Hf4Ti2Si3Ge (space group Cm) | GGA-PBEsol | volume of the conventional unit cell 344.6 Å³ | number of formula units Z 2 | volume per atom 17.23 Å³
Mg2Cd2S3Se (space group C2) | PET-OMat-S (machine-learned potential) | volume of the conventional unit cell 815.4 Å³ | number of atoms in the cell 32 | volume per atom 25.48 Å³
NaI (space group Fm-3m) | rVV10 | volume of the conventional unit cell (8 atoms) 268.0 Å³ | volume per atom 33.50 Å³
double perovskite Ba2LiReO6 (space group Fm-3m) | GGA-PBE | volume of the conventional unit cell (Z = 4) 549.7 Å³ | volume per atom 13.74 Å³
LiPd2Sn (space group Fm-3m) | r²SCAN | volume of the conventional unit cell 249.3 Å³ | number of atoms in the cell 16
KLa2MnO5 (space group Immm) | HISS | volume of the conventional unit cell 272.5 Å³ | number of atoms in the cell 18
Mg2YAg (space group F-43m) | PET-OMAD-S (machine-learned potential) | volume of the conventional unit cell 346.5 Å³ | number of atoms in the cell 16
WCo4Au4 (space group Cm) | GGA-PBEsol | volume of the conventional unit cell (Z = 2) 252.6 Å³